GGA-PBEsol gives RbB₂NbO₆ (space group R3̄) (keeping the KB₂NbO₆ lattice) (remark: without LO-TO splitting) a highest Γ-point phonon frequency of 1239 1/cm. r2SCAN with HSE06 band edges gives a vacancy on the Th sublattice in Th₂S₅ (space group Pbcn) (remark: further charges may be stable) a no-phonon line energy for electron trapping by the defect in charge state -1 of 1.81 eV, a Franck–Condon shift for electron capture at charge -1 of 0.24 eV, a photoluminescence peak energy for radiative recombination of a conduction-band electron with the defect in charge state -1 of 1.57 eV and an emission FWHM at 300 K for electron capture in charge state -1 of 0.26 eV. r²SCAN predicts that the (10-10) surface of Mg2Pd3Cu (space group P-3m1) (ending in MgPd over PdCu) has a half the trace of the surface stress tensor (tensile positive) of 2.0 N/m. r2SCAN+rVV10 gives glassy Ta₀.₇₁Hf₀.₁₇Zr₀.₁₂O₂.₃₅₅ (remark: a learned potential made the glass) a harmonic heat capacity at 100 K of 0.128 J/(g K), a harmonic heat capacity at 150 K of 0.189 J/(g K), a harmonic heat capacity at 200 K of 0.237 J/(g K), a harmonic heat capacity at 250 K of 0.273 J/(g K), a harmonic heat capacity at 300 K of 0.300 J/(g K) and a harmonic heat capacity at 400 K of 0.335 J/(g K).